Task: estimate the HSE result for melt-quenched amorphous 51.1SrO-40.2SiO$_{2}$-8.7Ta$_{2}$O$_{5}$ (mol%) (remark: a learned potential made the glass).
Answer: calculated band gap including tail states 4.924 eV

Q: What does HSE give for melt-quenched amorphous 69.3SiO$_{2}$-17.6Sc$_{2}$O$_{3}$-13.1Al$_{2}$O$_{3}$ (mol%) (remark: a learned potential made the glass)?
A: The calculated band gap including tail states is 5.734 eV.

Task: estimate the r²SCAN result for melt-quenched amorphous 70.1SiO$_{2}$-29.9Al$_{2}$O$_{3}$ (mol%) (remark: a learned potential made the glass).
Answer: calculated band gap including tail states 4.475 eV

Q: What does HSE give for melt-quenched amorphous Si$_{0.95}$Al$_{0.05}$O$_{1.364}$N$_{0.407}$ (remark: a learned potential made the glass)?
A: The calculated band gap including tail states is 5.025 eV.

Task: estimate the r²SCAN result for melt-quenched amorphous 25.8Al$_{2}$O$_{3}$-37.7SrO-36.5SiO$_{2}$ (mol%) (remark: a learned potential made the glass).
Answer: calculated band gap including tail states 4.181 eV

Task: estimate the HSE result for amorphous Al59Si41 oxide (remark: a learned potential made the glass).
Answer: calculated band gap including tail states 5.581 eV

Q: What does r²SCAN give for amorphous Si88Sc12 oxide (remark: a learned potential made the glass)?
A: The calculated band gap including tail states is 4.911 eV.